Ca2LiIO6 [R-3, #148] | r²SCAN | volume of the conventional unit cell (hexagonal axes): 348.6 Å³ | number of atoms in the cell: 30
In4BaO7 [Cmcm, #63] | HSEsol | volume of the conventional unit cell (48 atoms): 655.2 Å³
SiSn [P63mc, #186] | r2SCAN+D3(BJ)+SOC | volume of the conventional unit cell: 322.1 Å³ | number of formula units Z: 6
Mo2WTa3 [Cmmm, #65] | PET-OMAD-S (machine-learned potential) | volume of the conventional unit cell: 197.0 Å³ | number of atoms in the cell: 12
V2CdMnO7 [C2, #5] | PET-OMat-S (machine-learned potential) (remark: not the ground state) | volume of the conventional unit cell (Z = 2): 311.5 Å³
Ga3Nb2 [P-1, #2] | r2SCAN-L | volume of the conventional unit cell (5 atoms): 82.24 Å³
Cu2Nb3 [I4/mmm, #139] | HISS | volume of the conventional unit cell (10 atoms): 156.4 Å³
Al2SiS [I-42d, #122] | r²SCAN | volume of the conventional unit cell (Z = 4): 345.2 Å³
SbAsN6 [R3, #146] | r²SCAN | volume of the conventional unit cell (hexagonal axes, Z = 3): 282.5 Å³ | volume per atom: 11.77 Å³
zircon-type ScPO4 [I41/amd] | HSE06 | volume of the conventional unit cell (24 atoms): 251.9 Å³
Sc2Se2S [C2/m, #12] | HSE06 | volume of the conventional unit cell: 471.8 Å³ | number of formula units Z: 4
Sr4GeTeI2 [P2/m, #10] | rev-vdW-DF2 | volume of the conventional unit cell: 307.7 Å³ | number of formula units Z: 1